First-principles data

tetragonal MnPt<sub>15</sub>Al<sub>4</sub> intermetallic (P4/mmm) by DFT-r2SCAN (remark: the magnetic order is undecided) => net magnetic moment μ 0.22 μB per atom
CsYW2O8 (Pccm) by DFT-HSE06 => net magnetic moment μ 0.00 μB per atom
monoclinic TlTeF<sub>5</sub> (Pm) by DFT-PBEsol => net magnetic moment μ 0.00 μB per atom
triclinic Zn<sub>3</sub>Al<sub>2</sub>Sb<sub>2</sub>Te<sub>3</sub> (P1) by r2SCAN+rVV10 => net magnetic moment μ 0.00 μB per atom
cubic LiZr<sub>2</sub>Pb intermetallic (F-43m) by DFT-r2SCAN => net magnetic moment μ 0.90 μB per atom
monoclinic barium copper tantalum oxide Ba<sub>4</sub>CuTa<sub>3</sub>O<sub>12</sub> (Cm) by DFT-r2SCAN => net magnetic moment μ 0.00 μB per atom
LiTaO2 (R3m) by DFT-r2SCAN => net magnetic moment μ 0.00 μB per atom
rhombohedral LuBN<sub>2</sub> (R-3m) by DFT-PBE => net magnetic moment μ 0.00 μB per atom
Lu3Ga3Cr2O12 (Ia-3d) by r2SCAN+U => net magnetic moment μ 0.00 μB per atom
B2 FeRh (Pm-3m) by DFT (LDA) => net magnetic moment μ 2.02 μB per atom; vs measured: saturation moment per atom = 1.85 μB (CsCl-type, polycrystal, 52.0 at.% Rh; high-temperature ferromagnetic phase, extrapolated to 0 K, magnetization)
tetragonal Na<sub>2</sub>YO(PO<sub>4</sub>) (P4/nmm) by DFT-r2SCAN => net magnetic moment μ 0.00 μB per atom
trigonal rhodium hafnium sulfide Rh<sub>2</sub>HfS<sub>6</sub> (P-31m) by r2SCAN+D4 => net magnetic moment μ 0.00 μB per atom
cubic sodium copper telluride NaCuTe (F-43m) by DFT-r2SCAN => net magnetic moment μ 0.00 μB per atom
cubic Ti<sub>2</sub>ReRh intermetallic (Pm-3m) by DFT-r2SCAN => net magnetic moment μ 0.00 μB per atom
triclinic K<sub>2</sub>VIO<sub>7</sub> (P-1) by r2SCAN+U => net magnetic moment μ 0.00 μB per atom
monoclinic Ag<sub>2</sub>TeO<sub>3</sub> (Cm) by DFT-r2SCAN => net magnetic moment μ 0.00 μB per atom